Compound	Space group	Method	Result
Ru₂Ta₂La	I4/mmm, tetragonal	r2SCAN	cell volume 208.7 Å³; number of formula units Z 2; volume per atom 20.87 Å³
Sn₃Ta₈N₄	P3̄, trigonal	r2SCAN	cell volume (30 atoms) 481.8 Å³
Sr3CdO4	Pm-3m	PBEsol	cell volume (8 atoms) 126.6 Å³; volume per atom 15.82 Å³
Sr₅P₂O₂	P4₂/mbc, tetragonal	r2SCAN	cell volume 1754 Å³; number of formula units Z 8
Na2LiPd3	P63/mmc	r2SCAN	cell volume (12 atoms) 209.3 Å³
Al₈Mn₄Lu	I4/mmm, tetragonal	r2SCAN	cell volume (26 atoms) 367.7 Å³; volume per atom 14.14 Å³
quartz-type GeO₂	-	PBE	cell volume (9 atoms) 126.3 Å³; volume per atom 14.03 Å³
ZrAl₂SrO₆	R32, rhombohedral	PET-MAD-S 1.6 (machine-learned potential)	cell volume (hexagonal axes) 306.7 Å³; number of atoms in the cell 30
MgRb₂GeTe₄	I4̄2m, tetragonal	r2SCAN	cell volume (16 atoms) 574.3 Å³
ZrC	P6₃/mmc, hexagonal	r2SCAN	cell volume (4 atoms) 52.16 Å³; volume per atom 13.04 Å³
MgZnO2	P3m1	r2SCAN	cell volume 47.24 Å³; number of formula units Z 1; volume per atom 11.81 Å³
ZnMg₂STe₂	P3m1, trigonal	PBE	cell volume (Z = 1) 175.3 Å³; volume per atom 29.21 Å³
VFeBiO₅	P1̄, triclinic	PBE+U	cell volume 234.4 Å³; number of atoms in the cell 16
NaCl-type CaSe	-	r2SCAN	cell volume 210.0 Å³; number of atoms in the cell 8
In₂AlYF₈	P1̄, triclinic	PBEsol	cell volume 188.9 Å³; number of atoms in the cell 12
CaCuAl	P-6m2	r2SCAN	cell volume 64.34 Å³; number of formula units Z 1
Co7Ni3	Amm2	PBEsol	cell volume (20 atoms) 208.0 Å³
V3IrN	Pm-3m	HSE06	cell volume (Z = 1) 57.75 Å³
TiTa₂N₃	P6̄, hexagonal	PBEsol	cell volume 65.41 Å³; number of atoms in the cell 6
TiFeBa₃N₄	Pnna, orthorhombic	r2SCAN	cell volume 662.4 Å³; number of atoms in the cell 36
1T-PtS2	P-3m1	rVV10	cell volume (Z = 1) 57.36 Å³
AgBa₂O₂Br	R3̄m, rhombohedral	r2SCAN+rVV10	cell volume (hexagonal axes) 479.0 Å³; number of formula units Z 3; volume per atom 26.61 Å³
Ti3NbC2N2	R-3m	PET-OMAD-S (machine-learned potential)	cell volume (hexagonal axes) 237.1 Å³; number of atoms in the cell 24
MgZn2-type Be₂Cr	-	r2SCAN	cell volume 113.8 Å³; number of formula units Z 4; volume per atom 9.480 Å³